Within r²SCAN, the Rh-Cu-Zn compound RhCuZn$_{3}$ (space group Cmcm, No. 63) is found to have a maximum ρλ over the transport axes of 14.7 ×10⁻¹⁶ Ω m². Within r2SCAN shifted to the HSE06 gap, the actinium technetium oxide Ac$_{2}$TcO$_{5}$ (space group I4/m, No. 87) is found to have a zero-frequency electronic refractive index of 2.35, an optical dielectric constant of 5.51, a real refractive index (589 nm) of 2.61, a double refraction at long wavelengths of 0.129, a 589 nm birefringence of 0.061 and a direct optical absorption onset E$_{onset}$ at 1 μm⁻¹ of 1.96 eV. Within r²SCAN, chalcopyrite ZnSiN$_{2}$ is found to have an elastic constant C$_{11}$ of 330 GPa, an elastic constant C$_{12}$ of 148 GPa, an elastic constant C$_{13}$ of 172 GPa, an elastic constant C$_{33}$ of 313 GPa, an elastic constant C$_{44}$ of 184 GPa and an elastic constant C$_{66}$ of 164 GPa. the Ni-Rh-Pd compound NiRhPd$_{4}$ (space group C2/m, No. 12) was studied in r²SCAN, where its shear modulus of elasticity equals 72.8 GPa, its Young's modulus E equals 194 GPa, its negative ratio of transverse to axial strain equals 0.33, its ρ$_{calc}$ equals 11.4 g/cm³, its bulk modulus B equals 188 GPa and its A$_{U}$ equals 0.90. the hafnium trisulfide/HfSSe vdW heterojunction was studied in HSE06 with r2SCAN's spin-orbit shift, where its calculated bandgap of HfSSe equals 1.41 eV and its calculated bandgap of HfS$_{3}$ equals 1.94 eV. Within r²SCAN, the strontium scandium oxide SrScO (space group P2/m, No. 10) is found to have a largest site-resolved magnetic moment of 0.12 μ_B, a saturation magnetisation μ_0M_s of 0.00 T, a magnitude of the spin polarization at the Fermi level of 0.00 % and an energy by which FM order is favored over the best competing order of -36 meV per magnetic atom. the barium gold germanide BaAu$_{2}$Ge (space group I$\bar{4}$m2, No. 119) was studied in r²SCAN, where its average QTAIM charge of Ba equals 1.38 e, its average QTAIM charge of Au equals -0.67 e and its average QTAIM charge of Ge equals -0.03 e. The (110) surface of Ta5Cu (space group C2/m) (9.6 Å film) was studied in HSE12s, where its DOS within ~0.2 eV of E$_{F}$ equals 0.731 states/eV per atom. Si on Zr's site next to Si on Zr's site in monoclinic ZrO2 (space group P21/c) was studied in HSE06 (remark: a level of Si_Zr–Si_Zr may be missing), where its pair binding energy (positive if bound) for Si$_{Zr}^{×}$ + Si$_{Zr}^{•}$ ⇌ (Si$_{Zr}$-Si$_{Zr}$)$^{•}$ equals 0.93 eV and its pair binding energy (positive if bound) for Si$_{Zr}^{×}$ + Si$_{Zr}^{×}$ ⇌ (Si$_{Zr}$-Si$_{Zr}$)$^{×}$ equals 0.77 eV. Within r2SCAN+rVV10 with HSE06 band edges, the tetragonal AlInP$_{2}$ (001) [zincblende (100)]/tetragonal zirconia (001) heterointerface is found to have a barrier height for holes going from AlInP$_{2}$ to ZrO$_{2}$ of 3.70 eV and a barrier height for electrons going from ZrO$_{2}$ to AlInP$_{2}$ of 0.19 eV. Fe$_{3}$SiC (space group Cmcm, No. 63) was studied in PBEsol, where its bulk elastic modulus equals 247 GPa. Within r²SCAN, PbSn(PO$_{4}$)$_{2}$ (space group P2$_{1}$/c, No. 14) is found to have an energy above the ground-state hull of 0.0 meV atom⁻¹, a cohesive energy (E$_{coh}$) of 5.15 eV atom⁻¹, a ρ$_{calc}$ of 5.38 g/cm³ and a ΔE$_{f}$ with SOC of -2.149 eV atom⁻¹. Within HSE06, ordered Hf$_{0.8}$Zr$_{0.2}$ (space group I4/m, No. 87) is found to have a mean atomic volume of 23 Å³ per atom. The N vacancy (V$_{N}$) in scandium tungsten nitride ScWN$_{3}$ (space group P2$_{1}$/m, No. 11) (on the 2e position, fractional coordinates 0.78, 0.25, 0.76) was studied in r2SCAN with HSE06 band edges (remark: further charges may be stable), where its (+3/+2) thermodynamic transition level above the valence band edge equals 1.61 eV, its (+3/+2) thermodynamic transition level below the conduction band edge equals 0.98 eV, its (+2/+1) thermodynamic transition level above the valence band edge equals 1.91 eV and its (+2/+1) thermodynamic transition level below the conduction band edge equals 0.68 eV. A H interstitial (H$_{i}$) in ordered Cd$_{0.5}$Zn$_{0.5}$Te (space group P$\bar{4}$m2, No. 115) was studied in DD-RSH-CAM, where its (+1/-1) thermodynamic transition level above the valence band edge equals 1.26 eV and its (+1/-1) thermodynamic transition level below the conduction band edge equals 0.99 eV. Within Boltzmann equation in PET-MAD, on a structure that the potential relaxed and DFT didn't, NaGeN (space group P6$_{3}$mc, No. 186) (temperature: 300) is found to have a coherence (tunnelling) conductivity normalised to total κ$_{L}$ at 300 K (BTE, MLIP force constants) of 0.54 %, a Γ$_{4ph}$/Γ$_{total}$ of heat-carrying modes (300 K, BTE, ML potential) of 14.3 %, a phonon mean free path at 50% cumulative lattice thermal conductivity at 300 K (BTE, machine-learning potential) of 25.7 nm, a MLIP lattice thermal conductivity in the a direction at 300 K from the phonon BTE of 27.85 W m⁻¹ K⁻¹, a BTE-calculated LTC along the b axis at 300 K using a machine-learning force field (MLFF) of 27.85 W m⁻¹ K⁻¹ and a lattice thermal conductivity κ$_{L}$ in the c direction at 300 K from the phonon BTE with a machine learning interatomic potential of 4.45 W m⁻¹ K⁻¹. the Mn-Pt-Al compound Mn$_{5}$Pt$_{6}$Al (space group Cmmm, No. 65) was studied in r²SCAN, where its density of states at the Fermi level with spin-orbit coupling equals 0.27 per eV per atom and its atomization energy per atom with SOC equals 4.99 eV atom⁻¹. the Ir-Zn-In compound IrZnIn (space group Imma, No. 74) was studied in r²SCAN, where its nearest-neighbour bond length d(Ir–In) equals 2.66 angstrom and its nearest-neighbour bond length d(Ir–Zn) equals 2.66 angstrom. Measurements on La2Si2O7 (phase not stated) find a refractive index of 1.752 (at 589 nm, least principal value). Within HSE06+BSE, La$_{2}$Si$_{2}$O$_{7}$ (space group C2/m, No. 12) (remark: doubtful) is found to have a ground-state direct-exciton binding energy of 0.843 eV and a 589 nm refractive index with excitonic contributions included of 1.835. Within PBEsol, ordered Pb$_{2}$HgS$_{2.5}$Se$_{0.5}$ (space group P3m1, No. 156) is found to have a formation energy per atom of -0.3 eV atom⁻¹. Within r²SCAN, the scandium zirconium carbide Sc$_{4}$ZrC$_{4}$ (space group I4/m, No. 87) is found to have a bulk elastic modulus of 125 GPa. the calcium gallium antimonide CaGa$_{2}$Sb$_{2}$ (space group R$\bar{3}$m, No. 166) was studied in r2SCAN+rVV10, where its plasma energy equals 1.04 eV, its rms electron group velocity at E$_{F}$ equals 5.49 ×10⁵ m/s, its product of resistivity and mean free path equals 256 ×10⁻¹⁶ Ω m², its minimum plasma energy ħω_p equals 0.93 eV, its largest intraband plasma frequency equals 1.23 eV and its resistivity–mean free path product along the best axis equals 198 ×10⁻¹⁶ Ω m². the calcium aluminum selenide CaAl$_{2}$Se$_{4}$ (space group I422, No. 97) was studied in r2SCAN+rVV10, where its shear modulus of elasticity equals 22.1 GPa, its Young's modulus E equals 56.0 GPa, its negative ratio of transverse to axial strain equals 0.27, its ρ$_{calc}$ equals 3.91 g/cm³, its bulk modulus B equals 38.3 GPa and its A$_{U}$ equals 1.8. Within r2SCAN with HSE06 band edges, a C atom occupying an O lattice site (C$_{O}$) in baddeleyite-type TiO$_{2}$ (on the 4e position, fractional coordinates 0.05, 0.74, 0.54) is found to have a ZPL for capture of a valence-band hole (initial charge state -2) of 2.15 eV, a Franck–Condon relaxation energy on hole trapping by the -2 charge state of 0.62 eV, a mean phonon energy ħω for hole capture at q = -2 of 63 meV, a lower-bound estimate of the Huang–Rhys parameter S for hole trapping in charge state -2 of 9.7, a ΔE$_{b}$ (classical, nonradiative hole capture, q = -2) of 0.96 eV and a PL band maximum ħω_max for radiative capture of a VBM hole in charge state -2 of 1.54 eV.